DFT results

r²SCAN + SOC gives electron transport in double perovskite Ba2LuTaO6 a peak thermoelectric power factor per relaxation time at 300 K of 18 ×10¹⁰ W/(m K² s), a peak thermoelectric power factor per relaxation time at 600 K of 52 ×10¹⁰ W/(m K² s) and a peak thermoelectric power factor per relaxation time at 900 K of 85 ×10¹⁰ W/(m K² s).
r²SCAN + SOC gives p-type transport in Cu2HgGeTe3S (Cm) (remark: The undoped crystal's own electrons and holes change the coefficient by 10 μV/K or more up to 10²⁰ per cm³ at 300 K, up to 10²⁰ at 600 K and up to 10²⁰ at 900 K, and the second set's often at heavier doping and lower temperature too. Those values, of which some even have their sign reversed, hang on the overlap, and on giving electrons and holes the same relaxation time. r2SCAN can close a real gap. HSE06 gives these bands a gap of 0.27 eV) a peak thermoelectric power factor per relaxation time at 300 K of 7.0 ×10¹⁰ W/(m K² s), a peak thermoelectric power factor per relaxation time at 600 K of 25 ×10¹⁰ W/(m K² s) and a peak thermoelectric power factor per relaxation time at 900 K of 45 ×10¹⁰ W/(m K² s).
r²SCAN + SOC gives holes in α-Bi2O2(SeO3) (Aem2) a peak thermoelectric power factor per relaxation time at 300 K of 6.6 ×10¹⁰ W/(m K² s), a peak thermoelectric power factor per relaxation time at 600 K of 8.6 ×10¹⁰ W/(m K² s) and a peak thermoelectric power factor per relaxation time at 900 K of 9.1 ×10¹⁰ W/(m K² s).
HSE06 + SOC gives electron transport in ordered MgSnAs0.5P1.5 (C2) a peak thermoelectric power factor per relaxation time at 300 K of 21 ×10¹⁰ W/(m K² s), a peak thermoelectric power factor per relaxation time at 600 K of 63 ×10¹⁰ W/(m K² s) and a peak thermoelectric power factor per relaxation time at 900 K of 99 ×10¹⁰ W/(m K² s).
r²SCAN + SOC predicts that p-type transport in GeF3 (Fm-3m) has a peak thermoelectric power factor per relaxation time at 300 K of 34 ×10¹⁰ W/(m K² s), a peak thermoelectric power factor per relaxation time at 600 K of 55 ×10¹⁰ W/(m K² s) and a peak thermoelectric power factor per relaxation time at 900 K of 70 ×10¹⁰ W/(m K² s).
r²SCAN + SOC gives electron transport in SiAsS (P-1) a peak thermoelectric power factor per relaxation time at 300 K of 9.5 ×10¹⁰ W/(m K² s), a peak thermoelectric power factor per relaxation time at 600 K of 24 ×10¹⁰ W/(m K² s) and a peak thermoelectric power factor per relaxation time at 900 K of 45 ×10¹⁰ W/(m K² s).
r²SCAN + SOC predicts that electron transport in Rb2PO3F (Pnma) has a peak thermoelectric power factor per relaxation time at 300 K of 2.9 ×10¹⁰ W/(m K² s), a peak thermoelectric power factor per relaxation time at 600 K of 8.1 ×10¹⁰ W/(m K² s) and a peak thermoelectric power factor per relaxation time at 900 K of 15 ×10¹⁰ W/(m K² s).
r²SCAN + SOC gives p-type transport in K2CdCr2O8·2H2O (P-1) a peak thermoelectric power factor per relaxation time at 300 K of 5.6 ×10¹⁰ W/(m K² s), a peak thermoelectric power factor per relaxation time at 600 K of 8.2 ×10¹⁰ W/(m K² s) and a peak thermoelectric power factor per relaxation time at 900 K of 8.8 ×10¹⁰ W/(m K² s).
r²SCAN + SOC gives p-type transport in ZnInAlSe4 (I-4) a peak thermoelectric power factor per relaxation time at 300 K of 14 ×10¹⁰ W/(m K² s), a peak thermoelectric power factor per relaxation time at 600 K of 35 ×10¹⁰ W/(m K² s) and a peak thermoelectric power factor per relaxation time at 900 K of 48 ×10¹⁰ W/(m K² s).
r²SCAN + SOC gives electron transport in AgP3Se6 (C2) (remark: The undoped crystal's own electrons and holes change the coefficient by 10 μV/K or more up to 10¹⁸ per cm³ at 900 K, and the second set's often at heavier doping and lower temperature too. Those values hang on the gap, and on giving electrons and holes the same relaxation time. r2SCAN usually makes a gap too narrow. HSE06 gives these bands a gap of 1.38 eV) a peak thermoelectric power factor per relaxation time at 300 K of 6.7 ×10¹⁰ W/(m K² s), a peak thermoelectric power factor per relaxation time at 600 K of 19 ×10¹⁰ W/(m K² s) and a peak thermoelectric power factor per relaxation time at 900 K of 29 ×10¹⁰ W/(m K² s).
HSE06 + SOC predicts that electrons in WO2Cl2 (Pmc21) has a peak thermoelectric power factor per relaxation time at 300 K of 7.7 ×10¹⁰ W/(m K² s), a peak thermoelectric power factor per relaxation time at 600 K of 15 ×10¹⁰ W/(m K² s) and a peak thermoelectric power factor per relaxation time at 900 K of 22 ×10¹⁰ W/(m K² s).
HSE06 + SOC gives electron transport in KSb4F13 (I4/m) a peak thermoelectric power factor per relaxation time at 300 K of 10 ×10¹⁰ W/(m K² s), a peak thermoelectric power factor per relaxation time at 600 K of 18 ×10¹⁰ W/(m K² s) and a peak thermoelectric power factor per relaxation time at 900 K of 22 ×10¹⁰ W/(m K² s).
HSE06 predicts that electron transport in Ba3Tb2O5Cl2 (I4/mmm) has a peak thermoelectric power factor per relaxation time at 300 K of 3.6 ×10¹⁰ W/(m K² s), a peak thermoelectric power factor per relaxation time at 600 K of 9.1 ×10¹⁰ W/(m K² s) and a peak thermoelectric power factor per relaxation time at 900 K of 17 ×10¹⁰ W/(m K² s).
HSE06 + SOC predicts that p-type transport in perovskite CaHfS3 has a peak thermoelectric power factor per relaxation time at 300 K of 7.6 ×10¹⁰ W/(m K² s), a peak thermoelectric power factor per relaxation time at 600 K of 21 ×10¹⁰ W/(m K² s) and a peak thermoelectric power factor per relaxation time at 900 K of 34 ×10¹⁰ W/(m K² s).
r²SCAN + SOC gives holes in CuVO4 (Imma) (remark: The undoped crystal's own electrons and holes change the coefficient by 10 μV/K or more up to 10¹⁹ per cm³ at 600 K and up to 10²⁰ at 900 K, and the second set's often at heavier doping and lower temperature too. Those values hang on the gap, and on giving electrons and holes the same relaxation time. r2SCAN usually makes a gap too narrow. HSE06 gives these bands a gap of 1.88 eV) a peak thermoelectric power factor per relaxation time at 300 K of 15 ×10¹⁰ W/(m K² s), a peak thermoelectric power factor per relaxation time at 600 K of 31 ×10¹⁰ W/(m K² s) and a peak thermoelectric power factor per relaxation time at 900 K of 43 ×10¹⁰ W/(m K² s).
r²SCAN + SOC predicts that electron transport in B2 CaO has a peak thermoelectric power factor per relaxation time at 300 K of 9.2 ×10¹⁰ W/(m K² s), a peak thermoelectric power factor per relaxation time at 600 K of 27 ×10¹⁰ W/(m K² s) and a peak thermoelectric power factor per relaxation time at 900 K of 48 ×10¹⁰ W/(m K² s).
r²SCAN + SOC predicts that holes in Ba2LuSbO6 (Fm-3m) has a peak thermoelectric power factor per relaxation time at 300 K of 41 ×10¹⁰ W/(m K² s), a peak thermoelectric power factor per relaxation time at 600 K of 52 ×10¹⁰ W/(m K² s) and a peak thermoelectric power factor per relaxation time at 900 K of 53 ×10¹⁰ W/(m K² s).
HSE06 + SOC predicts that holes in Ba2La(CO3)3F (P21/m) has a peak thermoelectric power factor per relaxation time at 300 K of 4.5 ×10¹⁰ W/(m K² s), a peak thermoelectric power factor per relaxation time at 600 K of 8.2 ×10¹⁰ W/(m K² s) and a peak thermoelectric power factor per relaxation time at 900 K of 11 ×10¹⁰ W/(m K² s).
HSE06 + SOC predicts that electrons in BaAl2Te4 (Cccm) has a peak thermoelectric power factor per relaxation time at 300 K of 2.3 ×10¹⁰ W/(m K² s), a peak thermoelectric power factor per relaxation time at 600 K of 6.2 ×10¹⁰ W/(m K² s) and a peak thermoelectric power factor per relaxation time at 900 K of 11 ×10¹⁰ W/(m K² s).
HSE06 + SOC predicts that electron transport in Na3NpO4(OH)2 (Fdd2) (remark: The electrons are so heavy that they may hop rather than move in bands, which the calculation assumes) has a peak thermoelectric power factor per relaxation time at 300 K of 0.31 ×10¹⁰ W/(m K² s), a peak thermoelectric power factor per relaxation time at 600 K of 0.16 ×10¹⁰ W/(m K² s) and a peak thermoelectric power factor per relaxation time at 900 K of 0.11 ×10¹⁰ W/(m K² s).
r²SCAN + SOC gives electron transport in BaAgTeF (P4/nmm) a peak thermoelectric power factor per relaxation time at 600 K of 21 ×10¹⁰ W/(m K² s) and a peak thermoelectric power factor per relaxation time at 900 K of 39 ×10¹⁰ W/(m K² s).
r²SCAN + SOC predicts that p-type transport in monazite-type BiPO4 (P21/c) has a peak thermoelectric power factor per relaxation time at 300 K of 11 ×10¹⁰ W/(m K² s), a peak thermoelectric power factor per relaxation time at 600 K of 21 ×10¹⁰ W/(m K² s) and a peak thermoelectric power factor per relaxation time at 900 K of 24 ×10¹⁰ W/(m K² s).
r²SCAN + SOC gives electron transport in Mg2C3 (C2/m) a largest ratio of power factor to scattering time at 300 K with a thermopower of at least 100 μV/K in magnitude of 7.6 ×10¹⁰ W/(m K² s).
r²SCAN + SOC gives electron transport in AsSe2 (C2) (remark: The undoped crystal's own electrons and holes change the coefficient by 10 μV/K or more up to 10¹⁸ per cm³ at 900 K, and the second set's often at heavier doping and lower temperature too. Those values hang on the gap, and on giving electrons and holes the same relaxation time. r2SCAN usually makes a gap too narrow. HSE06 gives these bands a gap of 1.72 eV) a peak thermoelectric power factor per relaxation time at 300 K of 11 ×10¹⁰ W/(m K² s), a peak thermoelectric power factor per relaxation time at 600 K of 29 ×10¹⁰ W/(m K² s) and a peak thermoelectric power factor per relaxation time at 900 K of 41 ×10¹⁰ W/(m K² s).